Ag7Al [P4/mmm] by r2SCAN meta-GGA => E_above_hull 25 meV per atom, cohesive energy per atom 2.97 eV per atom, N(E_F) 0.27 per eV per atom, γ_band 5.20 mJ/(mol K²), ρ_calc 9.56 g/cm^3
cubic Co5 Nb1 [F-43m, #216], at a pressure of 6 GPa by PBEsol+DMFT => electronic specific heat coefficient C_el/T 100.14 mJ/(mol K²)
Sc4TiN4 [I4/m] by r2SCAN meta-GGA => vibrational entropy at 50 K 2.7 J/(mol K), vibrational entropy at 100 K 20.7 J/(mol K), vibrational entropy at 200 K 83.7 J/(mol K), vibrational entropy at 298 K 144.9 J/(mol K), vibrational entropy at 600 K 280.8 J/(mol K), vibrational entropy at 1000 K 390.6 J/(mol K)
monoclinic Pd5 Si1 [C2/m, #12] by PBEsol+DMFT => electronic specific heat coefficient C_el/T 5.442 mJ/(mol K²)
monoclinic Ba1 Co1 La1 O4 [Cm, #8] by r2SCAN+U => E_above_hull 54 meV per atom, N(E_F) 0.12 per eV per atom, γ_band 1.96 mJ/(mol K²), ρ_calc 6.74 g/cm^3
rutile MoO2 [P42/mnm] by r2SCAN+U => mass-specific heat capacity at room temperature 0.452 kJ/(kg K), molar electronic heat capacity C_e 0.3 J/(mol K)
trigonal N4 Nb2 Ta1 Zr1 [P3m1, #156] by PBEsol+DMFT => electronic specific heat coefficient C_el/T 3.744 mJ/(mol K²)
orthorhombic As4 Pt4 Sr3 [Pmmm, #47] by r2SCAN meta-GGA => E_above_hull 40 meV per atom, cohesive energy per atom 4.61 eV per atom, N(E_F) 0.41 per eV per atom, γ_band 10.8 mJ/(mol K²), ρ_calc 9.38 g/cm^3, formation energy per atom including spin-orbit coupling -0.987 eV per atom
Y3Pd3Al8 [Immm] by r2SCAN meta-GGA => E_above_hull 52 meV per atom, cohesive energy per atom 4.55 eV per atom, N(E_F) 0.35 per eV per atom, γ_band 11.5 mJ/(mol K²), ρ_calc 5.11 g/cm^3
tetragonal Ru1 V2 [I4/mmm, #139] by DFT (PBEsol) => entropy at 298.15 K 75.99 J/(mol K)
orthorhombic Ca1 Pt10 Sr1 [Pmmm, #47] by r2SCAN meta-GGA => E_above_hull 2 meV per atom, cohesive energy per atom 5.65 eV per atom, N(E_F) 0.54 per eV per atom, γ_band 15.2 mJ/(mol K²), ρ_calc 15.62 g/cm^3, formation energy per atom including spin-orbit coupling -0.568 eV per atom
stannite-type Cu2FeGeSe4 by r2SCAN meta-GGA => heat capacity at 50 K and constant volume 67.2 J/(mol K), heat capacity at 100 K and constant volume 132.8 J/(mol K), heat capacity at 200 K and constant volume 177.6 J/(mol K), heat capacity at 298 K and constant volume 188.8 J/(mol K), heat capacity at 600 K and constant volume 196.8 J/(mol K), heat capacity at 1000 K and constant volume 198.4 J/(mol K)
tetragonal Cu1 Nb2 [P4/nmm, #129] by r2SCAN meta-GGA => E_above_hull 57 meV per atom, cohesive energy per atom 5.54 eV per atom, N(E_F) 0.70 per eV per atom, γ_band 4.95 mJ/(mol K²), ρ_calc 8.58 g/cm^3
tetragonal Pb1 Ti2 Zn1 [P4/mmm, #123] by PBEsol+DMFT => electronic specific heat coefficient C_el/T 10.996 mJ/(mol K²)
PtS-type PtO by r2SCAN meta-GGA => entropy at 298.15 K 43.68 J/(mol K)
Bi3TeSe3 [P21/m] by r2SCAN+rVV10 => E_above_hull 116 meV per atom, cohesive energy per atom 2.87 eV per atom, N(E_F) 0.36 per eV per atom, γ_band 5.95 mJ/(mol K²), ρ_calc 7.29 g/cm^3, formation energy per atom including spin-orbit coupling -0.211 eV per atom
cubic Ru7 Si6 Zr4 [Im-3m, #229] by r2SCAN meta-GGA => E_above_hull 46 meV per atom, cohesive energy per atom 6.41 eV per atom, N(E_F) 0.51 per eV per atom, γ_band 20.4 mJ/(mol K²), ρ_calc 7.97 g/cm^3
tetragonal Ba1 Ga2 Ir1 Pt1 [P4/nmm, #129] by r2SCAN meta-GGA => E_above_hull 54 meV per atom, cohesive energy per atom 4.83 eV per atom, N(E_F) 0.44 per eV per atom, γ_band 5.25 mJ/(mol K²), ρ_calc 10.73 g/cm^3, formation energy per atom including spin-orbit coupling -0.706 eV per atom
hexagonal As1 Hf1 Pd1 [P-62m, #189] by r2SCAN meta-GGA => E_above_hull 111 meV per atom, cohesive energy per atom 5.27 eV per atom, N(E_F) 0.55 per eV per atom, γ_band 3.87 mJ/(mol K²), ρ_calc 11.73 g/cm^3, formation energy per atom including spin-orbit coupling -0.825 eV per atom
In3GaSb4 [P-43m] by r2SCAN+rVV10 => vibrational entropy at 50 K 63.2 J/(mol K), vibrational entropy at 100 K 145.6 J/(mol K), vibrational entropy at 200 K 263.2 J/(mol K), vibrational entropy at 298 K 338.4 J/(mol K), vibrational entropy at 600 K 475.2 J/(mol K), vibrational entropy at 1000 K 576.8 J/(mol K)
hexagonal Fe3 Sn1 [P63/mmc, #194], -0.5% biaxial strain parallel to (10-10) by PBEsol+DMFT => electronic specific heat coefficient C_el/T 143.92 mJ/(mol K²)
orthorhombic Ni2 Rh5 V1 [Fmm2, #42] by r2SCAN meta-GGA => E_above_hull 80 meV per atom, cohesive energy per atom 5.29 eV per atom, N(E_F) 0.94 per eV per atom, γ_band 17.76 mJ/(mol K²), ρ_calc 10.88 g/cm^3
orthorhombic Si1 Ti1 V1 [Pnma, #62] by r2SCAN meta-GGA => E_above_hull 0.0 meV per atom, cohesive energy per atom 5.39 eV per atom, N(E_F) 0.60 per eV per atom, γ_band 4.23 mJ/(mol K²), ρ_calc 4.91 g/cm^3
rhombohedral K2 O11 Ta4 [R-3c, #167] by r2SCAN meta-GGA => heat capacity at 50 K and constant volume 53 J/(mol K), heat capacity at 100 K and constant volume 139 J/(mol K), heat capacity at 200 K and constant volume 260 J/(mol K), heat capacity at 298 K and constant volume 325 J/(mol K), heat capacity at 600 K and constant volume 393 J/(mol K), heat capacity at 1000 K and constant volume 411 J/(mol K)
Ti2NbB4 [Imm2], double counting: fixed, bands: r2scan, kelvin: 600 by r2SCAN+DMFT at 600 K with a fixed double counting => proportion of states on the magnetic ions at the poorer edge of the DMFT band gap, defined as 0 if the gap is absent or set by a broad band 0.00 %, electronic heat capacity coefficient by DMFT 4.76 mJ/(mol K²)
BaPt2Ga5 [Immm] by r2SCAN meta-GGA => E_above_hull 3 meV per atom, cohesive energy per atom 4.14 eV per atom, N(E_F) 0.27 per eV per atom, γ_band 5.12 mJ/(mol K²), ρ_calc 9.13 g/cm^3, formation energy per atom including spin-orbit coupling -0.685 eV per atom
monoclinic P3 Sc2 Ti1 [C2/m, #12] by r2SCAN meta-GGA => E_above_hull 40 meV per atom, cohesive energy per atom 5.34 eV per atom, N(E_F) 0.37 per eV per atom, γ_band 5.22 mJ/(mol K²), ρ_calc 3.64 g/cm^3
orthorhombic Ba1 Bi3 Ca1 [Pnna, #52] by PBEsol, harmonic, at constant volume => harmonic C_v(298 K) from PBEsol 123.0 J/(mol K)
TlInBi [P-6m2] by r2SCAN+rVV10 => E_above_hull 30 meV per atom, cohesive energy per atom 2.52 eV per atom, N(E_F) 0.44 per eV per atom, γ_band 3.15 mJ/(mol K²), ρ_calc 9.98 g/cm^3, formation energy per atom including spin-orbit coupling 0.001 eV per atom
triclinic Rb2Co(H2P2O7)2·2H2O [P-1, #2] by r2SCAN+U => heat capacity at 50 K and constant volume 105 J/(mol K), heat capacity at 100 K and constant volume 205 J/(mol K), heat capacity at 200 K and constant volume 335 J/(mol K), heat capacity at 298 K and constant volume 428 J/(mol K), heat capacity at 600 K and constant volume 586 J/(mol K), heat capacity at 1000 K and constant volume 670 J/(mol K)
trigonal S2 Se4 V3 [P3m1, #156] by PBEsol+DMFT => electronic specific heat coefficient C_el/T 42.552 mJ/(mol K²)
tetragonal Ni1 Pt3 [P4/mmm, #123], -0.8% [001] uniaxial strain by PBEsol+DMFT => electronic specific heat coefficient C_el/T 21.172 mJ/(mol K²)